* rhombohedral MnCrTe$_{3}$ (manganese chromium telluride) (R-3): r2SCAN+rVV10 abs(C$_{Q}$) for Cr 1.36 MHz, highest Cr NQR frequency 0.679 MHz, principal component of the electric field gradient at the tellurium site -14.8 ×10²¹ V/m², η of the EFG at Te 0.07
* hexagonal niobium digermanide (NbGe$_{2}$) (P6$_{2}$22): DFT-r2SCAN real part of the dielectric function at 633 nm 19, Im(ε) at 633 nm 36
* GeAs3 (R-3m): r2SCAN+rVV10 interband contribution to ε$_{2}$ at 0.5 eV 64, interband contribution to ε$_{2}$ at 0.75 eV 17, interband contribution to ε$_{2}$ at 1 eV 19, interband contribution to ε$_{2}$ at 1.25 eV 13, interband contribution to ε$_{2}$ at 1.5 eV 12, interband contribution to ε$_{2}$ at 2 eV 15
* MgTi on amorphous SiO2: r2SCAN with HSE06 band edges (remark: a learned potential made the glass; doubtful) hole barrier height 5.93 eV
* orthorhombic Sr$_{2}$PdO$_{4}$ (strontium palladium oxide) (Pbam): DFT-r2SCAN number of 4d electrons per palladium atom in filled states 7.9, barycentre of the filled part of the Pd 4d band referenced to the valence band edge E$_{v}$ -3.58 eV, number of 2p electrons per oxygen atom in filled states 5.1, barycentre of the filled part of the O 2p band referenced to the valence band edge E$_{v}$ -2.32 eV
* hexagonal Ba$_{5}$Re$_{3}$O$_{15}$Cl (P6$_{3}$cm), 300 K: DFT-r2SCAN lattice thermal conductivity along the a axis 0.71 W/(m·K), lattice contribution to the b-axis thermal conductivity 0.71 W/(m·K), lattice thermal conductivity κ$_{l}$ in the c direction 0.87 W/(m·K)
* Sc$_{2}$S$_{3}$(001) covered by SnSb$_{2}$Te$_{4}$(0001): r2SCAN+rVV10 with HSE06 band edges VBM of SnSb$_{2}$Te$_{4}$ relative to Sc$_{2}$S$_{3}$ 0.89 eV, CBM of SnSb$_{2}$Te$_{4}$ relative to Sc$_{2}$S$_{3}$ -0.82 eV
* Cu$_{3}$VSe$_{4}$(110)/InSb(110): r2SCAN+rVV10 minimum atom–atom distance between film and substrate 2.47 Å
* FeSb2F8 (P-1): r2SCAN+U+rVV10 total magnetic moment per atom 0.0 Bohr magnetons per atom
* Ni9Pt2Sb (P4/mmm): r2SCAN+SOC μ$_{orb}$ of Pt (spins ∥ c) 0.091 Bohr magnetons
* trigonal Ba$_{2}$NF (P-3m1): DFT-r2SCAN volume 22 A^3/atom
* monoclinic Zr$_{2}$Ti$_{3}$NbN$_{6}$ (zirconium titanium niobium nitride) (Pm), neutral vacant zirconium site (site 2 of 2), relative to the pure elements, supercell of 24 atoms: PET-OMat-S (machine-learned potential) ΔE$_{f}$ 3.1 eV
* rhombohedral Na$_{2}$BaMgI$_{6}$ (sodium barium magnesium iodide) (R3): DFT-HSE06 computed E$_{g}$ (direct) 4.51 eV, computed band-gap energy (incl. SOC) 4.18 eV
* hexagonal HfAuZn intermetallic (P-62m): DFT-r2SCAN real part of the dielectric function at 633 nm 5.5, Im(ε) at 633 nm 31
* CsCuO(110) covered by NaN$_{3}$(11-20): r2SCAN+rVV10 with HSE06 band edges VBM of NaN$_{3}$ relative to CsCuO -2.30 eV, CBM of NaN$_{3}$ relative to CsCuO 0.751 eV
* Rb2KNaO2 (Ibam): DFT-r2SCAN ΔE$_{hull}$ 17 meV/atom, cohesive energy (E$_{coh}$) 2.66 eV per atom, calculated density 3.62 g/cm3
* MgV5O10 (P1): DFT-HSE06 high-frequency dielectric constant ε$_{∞}$ 5.52, refractive index 2.35, birefringence Δn 0.412, electronic zero-frequency reflectivity R(0) 0.162, electronic polarizability α$_{e}$ 25.1 Å³ per formula unit
* HfTiN2 (R-3m): DFT-r2SCAN v$_{F}$ (rms) 7.12 10⁵ m/s, plasma frequency for light polarized along a 7.31 eV, plasma frequency along the b axis 7.31 eV, ħω_p,c 6.27 eV
* monoclinic La$_{3}$Ag$_{8}$Zn$_{3}$ intermetallic (C2/m): DFT-r2SCAN volume 21 A^3/atom
* orthorhombic DySBr (Pmmn): DFT-HSE06 (remark: 4f levels left out) computed E$_{g}$ (direct) 3.75 eV
* rhombohedral SrAsH (R3m): DFT-r2SCAN compression modulus 37 GPa
* tetragonal iron phosphate (FePO$_{4}$) (I-4): r2SCAN+U computed bandgap energy 3.3 eV
* monoclinic Li1 Rb2 S4 U1 (P2/m, #10): r2SCAN+rVV10 mean atoms-in-molecules (AIM) basin volume for Rb 26.9 Å3, mean atoms-in-molecules (AIM) basin volume for Li 4.1 Å3, mean atoms-in-molecules (AIM) basin volume for U 18.7 Å3, mean atoms-in-molecules (AIM) basin volume for S 32.6 Å3
* orthorhombic Ru$_{2}$Ge$_{3}$ (ruthenium germanide) (Pbcn), (100) face, outermost layer a half layer of Ge, subsurface Ge and Ru, from the bulk band edges: DFT-HSE06 surface ionization potential (IP) 4.5 eV